r2SCAN+DMFT at 600 K with a fixed double counting gives Sr2CoPdAs2 in No. 187 (double counting: fixed, bands: r2scan, kelvin: 600) a minimum of the magnetic-ion character at the VBM and at the CBM (DMFT, 0 if gapless or if the gap is set by a wide band) of 0.00 %.